Crystal; Symmetry; Functional; Result
ruthenium titanium germanide (Ru2TiGe); Fm-3m; r2SCAN; "germanium 4p occupation number per atom 2.8; DOS-weighted average of E − E_VBM over occupied Ge 4p states -5.18 eV"
lanthanum tin phosphide (La10Sn3P3); P-62m; r2SCAN; "lanthanum 5d occupation number per atom 2.1; barycentre of the filled part of the La 5d band referenced to the Fermi energy -1.68 eV; lanthanum 4f occupation number per atom 0.1; barycentre of the filled part of the La 4f band referenced to the Fermi energy -1.43 eV; tin 5s occupation number per atom 1.3; barycentre of the filled part of the Sn 5s band referenced to the Fermi energy -7.12 eV"
Pt-Au-In compound Pt12AuIn3; P4/mmm; r2SCAN; "indium 5p occupation number per atom 2.1; barycentre of the filled part of the In 5p band referenced to the Fermi energy -4.78 eV"
MgTa2O6; P321; r2SCAN; "tantalum 5d occupation number per atom 2.3; DOS-weighted average of E − E_VBM over occupied Ta 5d states -3.60 eV; oxygen 2p occupation number per atom 5.0; DOS-weighted average of E − E_VBM over occupied O 2p states -2.24 eV"
C13H18N2O4; P-1; r2SCAN+rVV10; "carbon 2p occupation number per atom 2.8; DOS-weighted average of E − E_VBM over occupied C 2p states -4.34 eV; hydrogen 1s occupation number per atom 0.7; DOS-weighted average of E − E_VBM over occupied H 1s states -4.56 eV; oxygen 2p occupation number per atom 4.6; DOS-weighted average of E − E_VBM over occupied O 2p states -3.34 eV"
rhodium copper germanide (RhCuGe2); Pmc21; r2SCAN; "rhodium 4d occupation number per atom 8.4; barycentre of the filled part of the Rh 4d band referenced to the Fermi energy -3.16 eV; copper 3d occupation number per atom 9.7; barycentre of the filled part of the Cu 3d band referenced to the Fermi energy -3.88 eV; germanium 4s occupation number per atom 1.5; barycentre of the filled part of the Ge 4s band referenced to the Fermi energy -9.04 eV"
Mg-Pd-Pt compound MgPd8Pt2; C2/m; r2SCAN; "palladium 4d occupation number per atom 9.3; barycentre of the filled part of the Pd 4d band referenced to the Fermi energy -2.59 eV; platinum 5d occupation number per atom 9.0; barycentre of the filled part of the Pt 5d band referenced to the Fermi energy -2.99 eV"
lanthanum tin silicide (La12SnSi5); Immm; r2SCAN; "tin 5p occupation number per atom 3.1; barycentre of the filled part of the Sn 5p band referenced to the Fermi energy -1.62 eV; silicon 3p occupation number per atom 2.8; barycentre of the filled part of the Si 3p band referenced to the Fermi energy -2.16 eV"
ordered K0.875Li0.125Si; Pa-3; r2SCAN; "potassium 3p occupation number per atom 6.0; DOS-weighted average of E − E_VBM over occupied K 3p states -14.35 eV; silicon 3p occupation number per atom 3.1; DOS-weighted average of E − E_VBM over occupied Si 3p states -1.53 eV"
Ba4BiSbAt2; P2/m; r2SCAN+rVV10; "antimony 5s occupation number per atom 1.8; DOS-weighted average of E − E_VBM over occupied Sb 5s states -7.38 eV; antimony 5p occupation number per atom 5.0; DOS-weighted average of E − E_VBM over occupied Sb 5p states -0.55 eV; astatine 6p occupation number per atom 5.7; DOS-weighted average of E − E_VBM over occupied At 6p states -3.48 eV"
TaSbO5; P21/m; r2SCAN; "tantalum 5d occupation number per atom 2.3; DOS-weighted average of E − E_VBM over occupied Ta 5d states -3.71 eV; antimony 5s occupation number per atom 0.6; DOS-weighted average of E − E_VBM over occupied Sb 5s states -7.96 eV; antimony 5p occupation number per atom 1.1; DOS-weighted average of E − E_VBM over occupied Sb 5p states -4.19 eV"
dititanium trisulfide; Cc; r2SCAN; "titanium 3d occupation number per atom 2.8; barycentre of the filled part of the Ti 3d band referenced to the Fermi energy -3.12 eV; sulfur 3p occupation number per atom 4.6; barycentre of the filled part of the S 3p band referenced to the Fermi energy -4.17 eV"